Computed values

compound & space group & theory & remark & result \\
\hline
SrIr$_{4}$Si$_{2}$ (strontium iridium silicide) & P4$_{2}$/mnm & r2SCAN & - & real part of the relative permittivity at 633 nm 9.3; imaginary permittivity ε″ at 633 nm 21 \\
HfNiGe$_{2}$ (hafnium nickel germanide) & P4/nmm & r2SCAN & - & Ge 4p orbital occupancy per atom 2.9; germanium 4p band centre (filled states only, Fermi level at zero) -3.59 eV \\
Hf2TiNb3O9N3 & P21 & HSE06 & without LO-TO splitting & highest Γ-point phonon frequency 862 1/cm \\
C$_{15}$H$_{12}$Cl$_{2}$N$_{2}$O$_{2}$ & P$\bar{1}$ & r²SCAN+SOC & - & spin-orbit-induced spin splitting in the valence band 0.00 meV; k-linear spin-splitting coefficient of the valence band 0.00 eV Å; energy separation of the spin-split conduction bands 0.00 meV; conduction-band spin-splitting coefficient α 0.00 eV Å \\